We ran HSE on B1 NaCl and found that its volume of the unit cell is 180.7 Å³ and its number of atoms in the cell is 8.

We ran BLYP on CrVO4-type VInO₄ and found that its conventional cell volume is 355.5 Å³, its number of atoms in the cell is 24 and its volume per atom is 14.81 Å³.

We ran r²SCAN+rVV10 on Sn₂Cu₃Cs₅S₈ (P1) and found that its cell volume V is 549.9 Å³ and its number of atoms in the cell is 18.

We ran r²SCAN on Ni₅V (Cmmm) and found that its unit cell volume (12 atoms) is 128.5 Å³.

When GaInLaCa (F4̄3m) is calculated with r²SCAN, the unit cell volume (Z = 4) is 445.9 Å³ and the volume per atom is 27.87 Å³.

We ran HSEsol on CaSrS₄ (P2/c) and found that its cell volume V (12 atoms) is 287.5 Å³.

We ran MACE-MPA-0+D3(BJ) (machine-learned potential) on tetragonal TiBaO₃ and found that its volume of the conventional unit cell (Z = 1) is 65.19 Å³.

When Te-I is calculated with HSE (remark: doubtful: it relaxed to a cell whose proportions differ from the given one's by over 8%), the unit cell volume (3 atoms) is 109.5 Å³.

When orthorhombic Mo₂C is calculated with MS2, the unit cell volume (Z = 4) is 147.6 Å³ and the volume per atom is 12.30 Å³.

When Co₁₇YLa (R3m) is calculated with r²SCAN, the volume of the unit cell (hexagonal axes) is 731.9 Å³ and the number of formula units Z is 3.

We ran HSE on Al₄CuRh₃ (P4/mmm) and found that its conventional cell volume (Z = 1) is 104.9 Å³.

When Ga4O3(AsO4)2 (P1) is calculated with r²SCAN+D4, the unit cell volume is 242.1 Å³, the number of formula units Z is 1 and the volume per atom is 14.24 Å³.

When In₆Se₃S (Pm) is calculated with GGA-PBEsol, the cell volume V (10 atoms) is 254.2 Å³ and the volume per atom is 25.42 Å³.

We ran r²SCAN on Be₃₂AsSe₃₁ (P4̄3m) and found that its unit-cell volume is 1103 Å³ and its number of formula units Z is 1.

We ran PET-MAD-S 1.6 (machine-learned potential) on MoZrN₂ (P6̄m2) and found that its unit cell volume is 51.17 Å³, its number of formula units Z is 1 and its volume per atom is 12.79 Å³.

We ran vdW-DF-C09 on PtSCl₂ (P1̄) (remark: doubtful: it relaxed to a cell whose proportions differ from the given one's by over 8%) and found that its cell volume V (Z = 2) is 167.4 Å³.

We ran DFT-LDA on GaRh₂Ti (Fm3̄m) and found that its cell volume is 217.7 Å³ and its number of formula units Z is 4.

When Sr₆Te₅Se (C2/m) is calculated with HSE, the volume of the unit cell is 873.6 Å³ and the number of formula units Z is 2.

When AlCdGeN₃ (P2₁) is calculated with GGA-PBEsol, the cell volume (12 atoms) is 145.2 Å³.

When NiPdGe₂ (Pmn2₁) is calculated with GGA-PBEsol, the unit cell volume (8 atoms) is 117.8 Å³ and the volume per atom is 14.72 Å³.

We ran PET-MAD-S 1.6 (machine-learned potential) on Zn₂STe (P3m1) and found that its volume of the conventional unit cell is 95.84 Å³ and its number of formula units Z is 1.

We ran r²SCAN+rVV10 on SeF (P1) and found that its cell volume V (8 atoms) is 162.2 Å³.

When NaCoO2 (P-3m1) is calculated with MACE-MPA-0 (machine-learned potential), the cell volume V is 39.80 Å³ and the number of atoms in the cell is 4.

When CdF₂ (P4₂/mnm) is calculated with GGA-PBE, the cell volume V (6 atoms) is 96.61 Å³.